Calculated properties

formula	symmetry	case	functional	result
Ba<sub>2</sub>Ni<sub>5</sub>Ge<sub>4</sub>	No. 12	-	DFT-r2SCAN	ħω_p 2.95 eV; v<sub>F</sub>,rms 3.28 ×10⁵ m/s; resistivity–mean free path product (ρλ) 20.2 ×10⁻¹⁶ Ω m²; minimum unscreened plasma frequency 1.88 eV; maximum Drude plasma frequency 3.84 eV; resistivity × MFP along the best axis 12.8 ×10⁻¹⁶ Ω m²
La<sub>2</sub>PdSi<sub>3</sub>	No. 69	Ca<sub>La</sub> defect (next to 4 Pd and 8 Si), site fraction 1/8	DFT-PBEsol	substitutional energy 0.66 eV